Simulation summary

According to TASK, oxygen on the nitrogen site (site 1 of 3) in BaHfN₄W (space group P2₁/m, no. 11) (substituted fraction x = 1/16) has a computed widest gap near the Fermi level of 2.870 eV and a computed gap between filled and empty levels of 0.000 eV. At the r²SCAN+rVV10 with HSE06 band edges level, SrCN₂ (011̄2)/Mg₂Ge (111) shows a valence offset (film less substrate) of -3.12 eV and a conduction offset (film less substrate) of 0.866 eV. According to r²SCAN + spin-orbit coupling, Br₄LiNa₂Tl (space group Cmcm, no. 63) has a valence spin splitting of 0.00 meV, a valence spin splitting coefficient α of 0.00 eV Å, a conduction spin splitting of 0.00 meV and a conduction spin splitting coefficient α of 0.00 eV Å. According to r2SCAN, Zr2Cu2Ga3 (space group Cmcm) has an elastic constant (C11) of 218 GPa, an elastic constant (C12) of 68.3 GPa, an elastic constant (C13) of 107 GPa, an elastic constant (C22) of 250 GPa, an elastic constant (C23) of 75.2 GPa and an elastic constant (C33) of 202 GPa. At the PBEsol level, Br₂OTe (space group Pca2₁, no. 29) (remark: doubtful: it includes the strain energy of another functional's geometry) shows an energy of formation of -0.60 eV/atom. According to HSE06 + spin-orbit coupling, the Zn₀.₃₇₅Cd₀.₆₂₅Se/Cd₀.₆₂₅Mg₀.₃₇₅S₀.₆₂₅Se₀.₃₇₅ interface (substrate: InP(001)) has an electron barrier from the first layer into the second of 0.248 eV, a hole barrier from the first layer into the second of 0.609 eV, a computed first layer's gap of 1.62 eV and a computed second layer's gap of 2.47 eV. According to r2SCAN, Be₃Nb (space group R3̄m, no. 166) has a colour CIELAB (L*) of 77, a colour CIELAB (a*) of 1, a colour CIELAB (b*) of 0.00 and a colour CIELAB (C*) of 1. At the r2SCAN level, B3 OZn (-2.4% axial strain along [110] at fixed cross-section) shows an energy relative to the unstrained cell of 4.810 meV/atom and a uniaxial stress, positive in tension of -5.484 GPa. According to PBEsol, Cr₄TaTi (space group F4̄3m, no. 216) (ε_biax = +2% in the (110) plane) (remark: without LO-TO splitting) has a top optical phonon of 412 cm-1. At the a dielectric-dependent hybrid + spin-orbit coupling level, the CaZrO₃/PbHf₀.₇₅Ge₀.₂₅O₃ interface (substrate: BiScO₃(001)) (remark: this method failed a lab check: barrier for electrons) shows an electron barrier from the first layer into the second of -1.868 eV. At the r2SCAN level, MoO₄Sn (space group Cmmm, no. 65) shows a site moments (Mo) of 1.16 μB. At the r2SCAN level, the Hf₂Pt₃ (110) surface (space group I4/mmm, no. 139) (Hf₂Pt₃-terminated, with Hf₂Pt₃ beneath) shows a surface energy of 1.64 J/m2. At the r²SCAN + spin-orbit coupling level, BrCl₄KV (space group C2/m, no. 12) shows an orbital moments (spins along [1 0 0.91], V) of -0.011 μB and an orbital moments (spins along b, V) of -0.013 μB. According to DD-RSH-CAM, potassium on the barium site in BaGe₂O₅ (space group Cmce, no. 64) (remark: further charges may be stable) has a transition level above valence band (0/-1) of 2.06 eV and a transition level below conduction band (0/-1) of 3.45 eV. According to PET-OMat-S (machine-learned potential), ordered Sn₀.₂₅Ge₀.₁₂₅Si₀.₆₂₅ (space group P3m1, no. 156) (ε_biax = -0.8% in the (0001) plane) has an energy relative to the unstrained cell of 1.416 meV/atom and a mean in-plane stress, positive in tension of -1.164 GPa. According to r²SCAN+rVV10, Fe2RhSe4 (space group C2/m) has an energy of formation of -0.34 eV/atom. According to r²SCAN+rVV10, C₁₃H₁₄Cl₂CoN₂ (space group Imm2, no. 44) has a distance to the next valence band of its spin of 0.09 eV. At the r²SCAN+rVV10 level, C5H4CoNO3P (space group P21/c) (remark: without LO-TO splitting) shows a top optical phonon of 3250 cm-1. At the r²SCAN+rVV10 with HSE06 band edges level, antisite mercury on the silver sublattice in wurtzite-stannite Ag₂HgSe₄Sn (in the growth environment that most promotes this defect) shows a formation energy with Fermi level in mid gap of -0.03 eV. According to r²SCAN+U, Na3CrF6 (space group P21/c) has an energy above hull of 0.0 meV/atom and a density of 3.21 g/cm³. According to r²SCAN shifted to the HSE06 gap, H₅ScSr (space group C2/c, no. 15) has a refractive index at 589 nm (along a) of 2.09, a refractive index at 589 nm (along b) of 2.10 and a refractive index at 589 nm (perpendicular to the ab plane) of 2.16. At the a learned potential, on a structure that the potential relaxed and DFT didn't level, ReZr₈ (space group R3̄, no. 148) shows a volume by a learned potential, on a structure that it relaxed and DFT didn't of 21.83 Å³ per atom, a formation energy by a learned potential, on a structure that it relaxed and DFT didn't of -0.054 eV per atom and an energy above rivals by a learned potential, on a structure that it relaxed and DFT didn't of 19 meV per atom. At the r2SCAN level, Sc3ZrB8 (space group P6/mmm) shows a volume of 10.1 Å³/atom. At the r²SCAN with HSE06 band edges level, copper in an interstitial position in C (space group Fd3̄m, no. 227) shows a zero phonon line (hole capture at charge 0) of 3.31 eV, a relaxation energy (hole capture at charge 0) of 0.33 eV, a mean phonon energy (hole capture at charge 0) of 85 meV, a classical barrier to nonradiative capture (hole capture at charge 0) of 6.66 eV, an emission peak if radiative (hole capture at charge 0) of 2.98 eV and an emission width at 300 K (hole capture at charge 0) of 0.41 eV.